Simulation summary

According to PBEsol, KLiNb₂O₆ (R32) has a volume of the unit cell (hexagonal axes) of 357.1 Å³ and a number of formula units Z of 3.

According to r2SCAN, CaLa₂Sb₂ (I4/mmm) has a conventional cell volume (20 atoms) of 673.6 Å³.

At the LDA level, HfTiPtS₆ (P3m1) shows a volume of the unit cell (9 atoms) of 167.7 Å³ and a volume per atom of 18.63 Å³.

According to r2SCAN+rVV10, NaPb₂SbTe₄ (Cmmm) has a unit cell volume of 527.5 Å³ and a number of formula units Z of 2.

At the OFR2 level, Ta2AuSi (P4/mmm) shows a unit cell volume (Z = 1) of 63.84 Å³ and a volume per atom of 15.96 Å³.

At the PBEsol level, Si5GeN8 (Pm) shows a volume of the conventional unit cell of 150.8 Å³ and a number of formula units Z of 1.

At the HSE06 level, CuRuO₄ (Cmmm) shows a cell volume (12 atoms) of 123.8 Å³ and a volume per atom of 10.32 Å³.

At the r2SCAN level, Sc₂CrMnCSi₂ (Cm) (remark: doubtful) shows a cell volume (Z = 2) of 203.3 Å³.

At the LDA level, Rb₂Li₂SeTe (P4mm) shows a cell volume of 163.5 Å³ and a number of atoms in the cell of 6.

According to PBEsol, cubic caesium lead bromide (Pm3̄m) has a unit cell volume (Z = 1) of 210.9 Å³.

At the r2SCAN+rVV10 level, GeSiO4 (Cmmm) shows a unit cell volume of 102.6 Å³, a number of atoms in the cell of 12 and a volume per atom of 8.551 Å³.

According to r2SCAN+rVV10, TiSn₃O₅ (C2/c) has a conventional cell volume of 1205 Å³ and a number of atoms in the cell of 72.

According to r2SCAN, YRhGa₃Ge (I4mm) has a unit cell volume (Z = 4) of 440.4 Å³ and a volume per atom of 18.35 Å³.

According to SCAN, nickel disilicide (Fm3̄m) has a unit-cell volume of 155.8 Å³, a number of atoms in the cell of 12 and a volume per atom of 12.99 Å³.

According to HSE06, Na₂Ge₄O₉ (Pca2₁) has a cell volume V (Z = 4) of 740.6 Å³.

According to PET-OMat-S (machine-learned potential), Ru₃Ni (Immm) has a volume of the unit cell of 106.1 Å³ and a number of formula units Z of 2.